Simulation summary

CsNH2SO3 (cesium sulfamate) (space group P21/c) was studied in r2SCAN, where its electronic dielectric constant equals 2.36, its ε_ionic equals 3.10, its index of refraction equals 1.54, its double refraction equals 0.017, its optical reflectivity at photon energies below E_g equals 0.045 and its clamped-ion polarisability equals 8.82 Å³ per formula unit. Within r2SCAN, TiTaB (space group Cmcm) is found to have an enthalpy of formation of -0.55 eV/atom. LaAuGa3 (space group I4mm) was studied in r2SCAN, where its electronic density of states N(E_F) with SO coupling equals 0.26 per eV per atom. Ca6SiGeO2 (space group P4/mmm) ((1+1) SL) was studied in AM05, where its volume equals 20.5 A^3/atom. Within PBEsol, Ga4Si (space group I4/m) is found to have a frequency of the lowest Γ-point optical mode (negative values denote imaginary frequencies) of 55.45 cm-1. Within r2SCAN, ScCu4Al (space group F-43m) is found to have an enthalpy of formation of -0.31 eV/atom. LaTiGe3 (space group P63/mmc) was studied in r2SCAN (remark: without LO-TO splitting), where its highest-frequency Γ mode without LO–TO splitting equals 289 cm-1. Sr3Cu2RuO9 (space group P-3m1) was studied in r2SCAN, where its incompressibility equals 155 GPa. Within vdW-DF3-opt1, a Tl_{In} center in wolframite indium niobate (1 in every 4 substituted) (remark: doubtful: it includes the strain energy of another functional's geometry) is found to have a substitutional energy of 2.63 eV. KCo3Fe(PO4)3 (space group Pnnm) was studied in r2SCAN+U, where its VB1–VB2 splitting in the spin channel of the VBM equals 0.00 eV and its separation of the valence-band edges of the two spin channels equals 0.83 eV. BiNi2InO6 (space group R3) was studied in r2SCAN+rVV10, where its maximum local magnetic moment equals 1.58 Bohr magnetons, its saturation magnetic polarisation J_s equals 0.00 T, its abs(P(E_F)) equals 17 % and its ferromagnetic stabilization energy relative to the lowest competing magnetic order equals -73 meV per magnetic atom. Zr2CoP (space group P21/m) was studied in r2SCAN, where its first-neighbor distance r(Co–P) equals 2.32 Å and its first-neighbor distance r(Zr–Co) equals 2.65 Å. Within PET-OMat-S (machine-learned potential), Hg3S2Se (space group P-4m2) is found to have an arithmetic mean of the Voigt and Reuss shear moduli of 16.34 GPa, a Young's modulus (Voigt–Reuss–Hill average) of 43.81 GPa, an elastic stiffness constant C11 of 73.40 GPa, an elastic stiffness constant C12 of 24.02 GPa, an elastic stiffness constant C13 of 40.21 GPa and an elastic stiffness constant C33 of 57.23 GPa. La6Ge3S14 (space group P3) was studied in r2SCAN, where its ratio of bulk modulus to shear modulus equals 2.06, its longitudinal sound velocity equals 4.83 km/s, its S-wave velocity V_S equals 2.62 km/s, its Debye sound velocity v_D equals 2.93 km/s, its T_Debye equals 302 K and its minimum lattice thermal conductivity equals 0.67 W m⁻¹ K⁻¹. DyAgZrS4 (space group Imma) was studied in r2SCAN, where its electron effective mass m* equals 0.44 m_e. Within MACE-MPA-0 (machine-learned potential), a Mn_{Pt} center in PtPdCuSn (space group I-4m2) (1 in every 8 substituted) is found to have a substitutional energy of 0.93 eV.